Simulation summary

Compound; Symmetry; Method; Result
orthorhombic Ba1 S1 Se1; Cmcm; r2SCAN+rVV10; volume 30.2 Å³/atom
orthorhombic Be1 Cs2 F4; Pnma; r²SCAN; "energy above hull 0.0 meV/atom; cohesive energy 4.55 eV/atom; density 4.36 g/cm³"
monoclinic Ge1 In1 La1 Se4; P21; r2SCAN+rVV10 shifted to the HSE06 gap; "refractive index at long wavelengths 2.85; electronic permittivity 8.10; refractive index at 589 nm 3.34; birefringence at long wavelengths 0.210; birefringence at 589 nm 0.539; onset of direct absorption at 1 per μm 1.92 eV"
tetragonal Cu2 Nb1 Pt9; P4/mmm; r²SCAN; "mean Bader charge (Nb) 1.75 e; mean Bader charge (Pt) -0.30 e; mean Bader charge (Cu) 0.47 e"